formula & symmetry & functional & remark & result \\
\hline
Rh3Co & Pm-3m & PET-OMat-S (machine-learned potential) & - & volume of the conventional unit cell 53.60 Å³; number of atoms in the cell 4 \\
CoRhCu2Al8 & P422 & PET-OMat-S (machine-learned potential) & - & volume of the conventional unit cell 178.2 Å³; number of formula units Z 1 \\
RbKHgCl$_4$ & P2$_1$/m & r²SCAN+rVV10 & - & volume of the conventional unit cell 432.7 Å³; number of formula units Z 2 \\
Ti$_2$TaB$_6$ & R$\bar{3}$m & r2SCAN meta-GGA & - & volume of the conventional unit cell (hexagonal axes, 27 atoms) 235.2 Å³ \\
Ga$_3$AlAs$_4$ & Amm2 & DFT-LDA & - & volume of the conventional unit cell (16 atoms) 355.7 Å³; volume per atom 22.23 Å³ \\
ScBeB & P6$_3$/mmc & r2SCAN meta-GGA & - & volume of the conventional unit cell (Z = 2) 69.90 Å³ \\
Mg$_4$MnPd$_5$ & P4/mmm & r²SCAN+rVV10 & not the ground state & volume of the conventional unit cell 153.7 Å³; number of formula units Z 1 \\
MgCdPbSiPAs3 & P1 & SevenNet-0 (machine-learned potential) & - & volume of the conventional unit cell (Z = 1) 216.6 Å³ \\
LiBaNpSe$_3$ & Cmcm & r²SCAN+rVV10 & - & volume of the conventional unit cell 657.6 Å³; number of atoms in the cell 24 \\
KAgBr$_2$ & P$\bar{3}$m1 & r2SCAN meta-GGA & - & volume of the conventional unit cell (Z = 1) 117.3 Å³ \\
DyOCl & R-3m & r²SCAN+rVV10 & - & volume of the conventional unit cell (hexagonal axes) 342.5 Å³; number of formula units Z 6 \\
Y3AlN4 & Pm & SevenNet-l3i5 (machine-learned potential) & - & volume of the conventional unit cell (8 atoms) 126.8 Å³ \\
V5CoSi2 & P-4m2 & r2SCAN meta-GGA & - & volume of the conventional unit cell 98.14 Å³; number of atoms in the cell 8 \\
BiInSn6Te8 & Fm-3m & r2SCAN meta-GGA & - & volume of the conventional unit cell (64 atoms) 2091 Å³ \\
Mg$_2$PCl & P3m1 & RPBE+D3 & - & volume of the conventional unit cell 86.58 Å³; number of atoms in the cell 4 \\
SbSiTe3 & R-3, No. 148 & r²SCAN+rVV10 & - & volume of the conventional unit cell (hexagonal axes, Z = 6) 977.4 Å³ \\
K3ZnF6 & P-1 & PET-MAD-S 1.6 (machine-learned potential) & - & volume of the conventional unit cell (10 atoms) 161.6 Å³; volume per atom 16.16 Å³ \\
Ru$_6$Ge$_2$Si & P$\bar{6}$2m & optPBE-vdW & - & volume of the conventional unit cell 125.7 Å³; number of formula units Z 1; volume per atom 13.96 Å³ \\
europium diselenide & I4/mmm & r2SCAN meta-GGA & - & volume of the conventional unit cell (12 atoms) 296.1 Å³; volume per atom 24.68 Å³ \\
TiVCo$_2$Bi$_2$ & P$\bar{4}$m2 & BLYP & - & volume of the conventional unit cell (6 atoms) 114.5 Å³; volume per atom 19.08 Å³ \\
PdRh$_2$PtAg$_2$ & C2/m & MACE-MPA-0 (machine-learned potential) & - & volume of the conventional unit cell 378.2 Å³; number of atoms in the cell 24 \\
Al$_4$PtNi & Cmmm & EAM (force field) & doubtful: it relaxed to a cell whose proportions differ from the given one's by over 8% & volume of the conventional unit cell 177.9 Å³; number of atoms in the cell 12 \\
Y$_2$O & I4$_1$/amd & GGA-PBEsol & - & volume of the conventional unit cell (12 atoms) 232.7 Å³ \\
Sc$_5$CO$_5$ & C2/m & r2SCAN meta-GGA & - & volume of the conventional unit cell 262.4 Å³; number of atoms in the cell 22 \\
Ba$_4$ZnFe$_4$O$_{11}$ & I$\bar{4}$ & r²SCAN+U & - & volume of the conventional unit cell 636.8 Å³; number of formula units Z 2 \\
Zn$_7$In$_{11}$Sn$_7$P$_{25}$ & P1 & r2SCAN meta-GGA & - & volume of the conventional unit cell 1198 Å³; number of atoms in the cell 50 \\
Ag$_3$PdCu$_2$Sn$_2$ & Amm2 & HSE06 hybrid DFT & - & volume of the conventional unit cell 272.4 Å³; number of atoms in the cell 16 \\
monoclinic zirconium(IV) oxide & P2$_1$/c & rigid-ion Morse (force field) & - & volume of the conventional unit cell (12 atoms) 141.6 Å³ \\
Au2TlPb2Sn & P-4m2 & GGA-PBEsol & - & volume of the conventional unit cell 158.8 Å³; number of atoms in the cell 6; volume per atom 26.46 Å³ \\
Pt$_2$Te$_3$ & R$\bar{3}$m & r²SCAN+rVV10 & - & volume of the conventional unit cell (hexagonal axes) 720.0 Å³; number of atoms in the cell 30 \\
Li2GeTe3 & Imm2 & PET-OMAD-S+D3(BJ) (machine-learned potential) & - & volume of the conventional unit cell (Z = 2) 332.9 Å³ \\
Pr$_2$GaSbO$_7$ & Imma & r2SCAN meta-GGA & - & volume of the conventional unit cell (Z = 4) 576.0 Å³ \\